Calculated properties

Q: What does r2SCAN meta-GGA give for ScZrTaB₆ (Amm2)?
A: The unit-cell volume is 174.6 Å³ and the number of atoms in the cell is 18.

Task: estimate the r2SCAN meta-GGA result for K₂Pb(OH)₆ (R3̄).
Answer: unit cell volume (hexagonal axes) 490.5 Å³ and number of formula units Z 3

Task: estimate the GFN1-xTB (tight binding) result for SnSi₂Ge₃ (I4̄m2).
Answer: unit-cell volume 294.4 Å³ and number of formula units Z 2

Q: What does DFT (PBE) give for Mo₂ZnN (P6₃/mmc)?
A: The volume of the conventional unit cell (Z = 2) is 102.1 Å³ and the volume per atom is 12.76 Å³.

Q: What does BLYP give for CaLaBiZrO₆ (R3)?
A: The cell volume V (hexagonal axes) is 483.4 Å³, the number of atoms in the cell is 30 and the volume per atom is 16.11 Å³.

Task: estimate the DFT (PBEsol) result for Mn2CoGe (P4/mmm).
Answer: volume of the conventional unit cell (Z = 1) 46.24 Å³

Task: estimate the HSE06 hybrid DFT result for La₂Ga₂O₂Se₃S (Pmc2₁).
Answer: conventional cell volume 398.0 Å³ and number of formula units Z 2

Task: estimate the r2SCAN+rVV10 result for KRuCl₄ (P1̄).
Answer: unit cell volume 292.2 Å³, number of atoms in the cell 12 and volume per atom 24.35 Å³

Q: What does r2SCAN+rVV10 give for LaRuGe (P4/nmm)?
A: The unit cell volume (6 atoms) is 131.0 Å³.

Q: What does PET-OMAD-S (machine-learned potential) give for Li6Cl2IBr3 (P1)?
A: The cell volume V is 287.6 Å³, the number of formula units Z is 1 and the volume per atom is 23.97 Å³.

Task: estimate the DFT (PBEsol) result for SrInGaSnO₆ (R3).
Answer: conventional cell volume (hexagonal axes, 30 atoms) 377.7 Å³ and volume per atom 12.59 Å³

Task: estimate the PET-MAD-S 1.6 (machine-learned potential) result for Cd₅SSe₂Te₂ (R3m).
Answer: cell volume (hexagonal axes) 730.1 Å³ and number of atoms in the cell 30

Q: What does MACE-MPA-0 (machine-learned potential) give for Co3Cu2 (Immm)?
A: The cell volume is 113.3 Å³, the number of atoms in the cell is 10 and the volume per atom is 11.33 Å³.

Q: What does DFT (PBEsol) give for V2CoNi (P4/mmm)?
A: The unit-cell volume is 45.28 Å³, the number of formula units Z is 1 and the volume per atom is 11.32 Å³.

Task: estimate the r2SCAN+U result for normal spinel Mg₂TiO₄.
Answer: conventional cell volume 589.7 Å³ and number of atoms in the cell 56

Q: What does r2SCAN+rVV10 give for hexagonal LaBr3 (P63/m)?
A: The volume of the unit cell (8 atoms) is 247.6 Å³.

Task: estimate the DFT (PBEsol) result for Pd₅Ag₄ (I4/mmm).
Answer: unit cell volume (Z = 2) 276.9 Å³ and volume per atom 15.38 Å³

Q: What does DFT (PBEsol) give for Ba₂YPdO₆ (Fm3̄m)?
A: The volume of the conventional unit cell (40 atoms) is 568.7 Å³.

Task: estimate the MACE-MPA-0 (machine-learned potential) result for ZrNbMoPd (F4̄3m).
Answer: conventional cell volume (16 atoms) 281.0 Å³

Task: estimate the DFT (PBEsol) result for BaRh₂Si₂ (P2₁/c).
Answer: unit cell volume (Z = 4) 400.1 Å³ and volume per atom 20.00 Å³

Q: What does HSE06 hybrid DFT give for InFeF₆ (P1̄)?
A: The unit cell volume is 119.7 Å³ and the number of atoms in the cell is 8.

Q: What does DFT (PBEsol) give for TiSiC₂ (P4̄m2)?
A: The conventional cell volume (4 atoms) is 46.53 Å³.

Task: estimate the r2SCAN meta-GGA result for FePdPt₂ (P4/mmm).
Answer: volume of the conventional unit cell (Z = 1) 58.37 Å³

Task: estimate the r2SCAN meta-GGA result for Pa2USn (I4/mcm).
Answer: cell volume (16 atoms) 386.1 Å³

Q: What does PET-OMat-S (machine-learned potential) give for ordered In₀.₇₅Ga₀.₂₅P (Cm)?
A: The unit cell volume (16 atoms) is 399.5 Å³.

Task: estimate the rVV10 result for TiMo₂S₄Se₂ (P3̄m1).
Answer: volume of the unit cell (9 atoms) 176.8 Å³

Q: What does r2SCAN meta-GGA give for Sr₂Gd₂O₅ (R3m)?
A: The cell volume V (hexagonal axes) is 436.0 Å³ and the number of atoms in the cell is 27.

Q: What does revTPSS give for Pb₄GeSn₃ (P2)?
A: The unit cell volume is 294.1 Å³ and the number of formula units Z is 1.

Task: estimate the r2SCAN meta-GGA result for MgCdSe₂ (Pc).
Answer: volume of the unit cell 211.3 Å³ and number of formula units Z 2

Q: What does PBE+U give for tetragonal Sr₂NiMoO₆?
A: The unit-cell volume (Z = 2) is 251.2 Å³.

Task: estimate the DFT (PBE) result for PtAu (Pm3̄m).
Answer: conventional cell volume 33.81 Å³ and number of atoms in the cell 2

Q: What does r2SCAN meta-GGA give for Li2TaNbO4 (P-6m2)?
A: The unit cell volume is 75.92 Å³, the number of formula units Z is 1 and the volume per atom is 9.490 Å³.